Simulation summary

Crystal & Symmetry & Functional & Result \\
\hline
trigonal Ce$_{2}$H$_{2}$BrCl$_{3}$ & No. 156 & r2SCAN+rVV10 & conventional cell volume (8 atoms) 180.4 Å³ \\
trigonal Zn$_{2}$SSe & No. 156 & MACE-MPA-0 (machine-learned potential) & unit cell volume 88.03 Å³; number of formula units Z 1; volume per atom 22.01 Å³ \\
rutile NbO$_{2}$ & No. 136 & PBE & unit cell volume 72.11 Å³; number of formula units Z 2 \\
tetragonal NbTi$_{3}$P$_{2}$ & No. 107 & PET-OMat-S (machine-learned potential) & unit cell volume (12 atoms) 179.5 Å³ \\
tetragonal LiAg$_{2}$TaSe$_{4}$ & No. 111 & SevenNet-0 (machine-learned potential) & volume of the conventional unit cell (Z = 1) 247.4 Å³; volume per atom 30.92 Å³ \\
trigonal TlLaOSe & No. 164 & r2SCAN & volume of the conventional unit cell 205.0 Å³; number of atoms in the cell 8; volume per atom 25.63 Å³ \\
tetragonal Sc$_{2}$InAlN$_{4}$ & No. 99 & r2SCAN & cell volume V 88.95 Å³; number of formula units Z 1 \\
rhombohedral Zn$_{3}$TeO$_{6}$ & No. 148 & r2SCAN & cell volume V (hexagonal axes, Z = 6) 672.6 Å³ \\
orthorhombic Ba$_{2}$SnTeS$_{6}$ & No. 31 & r2SCAN & cell volume V 536.5 Å³; number of atoms in the cell 20 \\
Ba2LuGaSe5 & Cmc21 & r2SCAN & cell volume V 1054 Å³; number of atoms in the cell 36 \\
Sc2SnAs & R-3m & r2SCAN+D3(BJ)-ATM & unit cell volume (hexagonal axes, Z = 3) 269.0 Å³; volume per atom 22.41 Å³ \\
Fe3In2 & R-3m & PET-OMat-S (machine-learned potential) & unit cell volume (hexagonal axes) 482.2 Å³; number of atoms in the cell 30; volume per atom 16.07 Å³ \\
tetragonal MgHfBi & No. 129 & r2SCAN & cell volume (Z = 2) 142.7 Å³ \\
trigonal HgSi$_{7}$(P$_{2}$O$_{7}$)$_{8}$ & No. 147 & r2SCAN & unit cell volume (80 atoms) 939.2 Å³ \\
2H-NbSe2 & P63/mmc & r2SCAN+rVV10 & volume of the conventional unit cell 136.2 Å³; number of atoms in the cell 6 \\
orthorhombic WAl$_{2}$As$_{4}$ & No. 31 & r2SCAN+rVV10 & unit cell volume 596.1 Å³; number of atoms in the cell 28 \\
Na2RhSnO6 & P21/c, #14 & r2SCAN & cell volume 225.4 Å³; number of formula units Z 2; volume per atom 11.27 Å³ \\
orthorhombic MnFe$_{5}$Ni$_{6}$ & No. 65 & MEAM (force field) & unit-cell volume 276.8 Å³; number of atoms in the cell 24 \\
rhombohedral Na$_{2}$Ta$_{2}$O$_{3}$S$_{3}$ & No. 146 & PBE & volume of the conventional unit cell (hexagonal axes) 502.6 Å³; number of formula units Z 3 \\
orthorhombic CuSO$_{4}$ & No. 31 & PBE & cell volume 158.0 Å³; number of atoms in the cell 12 \\
HfPbGe2O8 & Cmm2 & r2SCAN & cell volume V (24 atoms) 268.9 Å³; volume per atom 11.20 Å³ \\
Mg2STe & P-4m2 & PBE+U & unit cell volume 113.0 Å³; number of formula units Z 1 \\
rhombohedral Ti$_{2}$TaMo$_{2}$ & No. 166 & r2SCAN+SOC & volume of the conventional unit cell (hexagonal axes) 246.0 Å³; number of formula units Z 3 \\
EuCd2P2 & P-3m1 & LAK & unit cell volume 121.6 Å³; number of formula units Z 1 \\
rhombohedral Mg$_{2}$CdZn$_{2}$S$_{5}$ & No. 160 & r2SCAN & unit cell volume (hexagonal axes) 657.5 Å³; number of formula units Z 3 \\
rhombohedral Ti$_{2}$Te$_{2}$P & No. 166 & PBE+D3(BJ) & cell volume V (hexagonal axes, Z = 3) 309.9 Å³; volume per atom 20.66 Å³ \\
Cu2Ga2Ge & P-3m1 & r2SCAN+D3(BJ)-ATM & volume of the unit cell 76.37 Å³; number of atoms in the cell 5 \\
cubic Ag$_{3}$Sn & No. 221 & PET-OMAD-S (machine-learned potential) & cell volume V (4 atoms) 72.67 Å³; volume per atom 18.17 Å³ \\
L12 FePd$_{3}$ & - & r2SCAN+D4 & unit cell volume 57.08 Å³; number of formula units Z 1 \\
tetragonal VW$_{4}$Ge & No. 139 & r2SCAN & unit cell volume 381.6 Å³; number of formula units Z 4; volume per atom 15.90 Å³ \\
tetragonal Mg$_{4}$RhAu & No. 123 & HSE06 & volume of the conventional unit cell (Z = 1) 106.9 Å³ \\
cubic YPd$_{4}$Ag & No. 216 & MS2 & unit-cell volume 411.7 Å³; number of formula units Z 4 \\